Computed values

Al2CaSiO6 (space group Cc) / r²SCAN / elastic constant (C11) 259 GPa / elastic constant (C12) 91.3 GPa / elastic constant (C13) 84.3 GPa / elastic constant (C22) 261 GPa / elastic constant (C23) 88.7 GPa / elastic constant (C33) 283 GPa
LuInF4 (space group C2/c) / DD-RSH-CAM / calculated band gap 4.74 eV
titanium molybdenum arsenide Ti2MoAs5 (space group Cm) / r2SCAN+rVV10 / volume 17.5 Å³/atom
Rb-Li-Al-Bi compound Rb2LiAlBi2 (space group Ibam) / r2SCAN+rVV10 / field gradient Vzz (Rb) -1.43 ×10²¹ V/m² / field gradient's asymmetry (Rb) 0.07 / quadrupole coupling size (Rb) 4.62 MHz / highest NQR line (Rb) 2.31 MHz / field gradient Vzz (Li) 0.07 ×10²¹ V/m² / field gradient's asymmetry (Li) 0.56
PdSeI2 (space group P-1) / r2SCAN+rVV10 / energy above hull 16 meV/atom / cohesive energy 2.73 eV/atom / density 6.05 g/cm³ / formation energy with spin-orbit coupling -0.207 eV/atom
Al3In3P2Sb4 (space group P3m1), at 6 gigapascals / optB88-vdW / volume 27.0 Å³/atom
double perovskite TaScSr2O6 (space group P21/c), point defect Ti_Ta / r2SCAN with HSE06 band edges (remark: further charges may be stable) / unpaired electrons (charge +1) 0.00 / unpaired electrons (charge 0) 1 / unpaired electrons (charge -1) 0.00 / unpaired electrons (charge -2) 1
Tl2HgThBr6 (space group R3) / r2SCAN+rVV10 shifted to the HSE06 gap / onset of direct absorption at 1 per μm 4.13 eV / calculated onset above band gap 0.11 eV / onset of direct absorption at 10 per μm 4.23 eV / direct absorption at 589 nm 0.00 per μm / efficiency of an ideal solar cell 0.5 μm thick by direct absorption 0.0 %
sodium osmium bromide Na2OsBr6 (space group P21/c) / r2SCAN+rVV10 / electron density of states mass 14 m_e / effective density of conduction states at 300 K 1.3e+21 per cm³ / distance to the next conduction band of its spin 0.00 eV / hole mass 7.4 m_e / hole density of states mass 7.3 m_e / effective density of valence states at 300 K 4.9e+20 per cm³
lanthanum cobalt arsenide LaCo2As2 (space group I4/mmm) / r2SCAN, for its lowest face / surface energy 0.82 J/m² / work function 3.93 eV
La-Co-Zn-In compound La2CoZnIn (space group P4/mmm) / r²SCAN / width of hyperbolic range 0.00 eV / mean interband ε2 from 800 to 2500 nm 43
Ho2CuS2O14Te2 (space group P-1), absolute temperature 300 K / r²SCAN / lattice thermal conductivity 2.2 W/(m K) / isotopically pure lattice thermal conductivity 2.3 W/(m K) / lattice thermal conductivity in 100 nm grains 1.8 W/(m K) / lattice thermal diffusivity 1.0 mm²/s / isochoric heat capacity 2.23 MJ/(m³ K) / heat capacity weighted anharmonic linewidth percent of frequency 2.4
perovskite KCoF3 (space group Pm-3m) / B3LYP (remark: in its own antiferromagnetic order) / net moment 0.00 μB/atom
Fe-Co-Pt compound Fe2Co7Pt3 (space group Cm), keeping the Fe2Co7Ni3 lattice / HSE06 / net moment 1.67 μB/atom
a-Al0.5Si0.5O1.295N0.304 / r2SCAN+rVV10 (remark: a learned potential made the glass) / density 2.847 g/cm³ / Young's modulus 128.627 GPa / mean coordination of the cations 4.219 / mean bond length 1.747 Å / formation energy -2.649 eV/atom
tin tantalum oxide SnTa2O6 (space group C2/m), holes / r2SCAN with spin–orbit coupling / Seebeck coefficient at 900 K (doping 1e+18 per cm³) 781 μV/K / Seebeck coefficient at 900 K (doping 1e+19 per cm³) 583 μV/K / Seebeck coefficient at 900 K (doping 1e+20 per cm³) 385 μV/K / Seebeck coefficient at 900 K (doping 1e+21 per cm³) 189 μV/K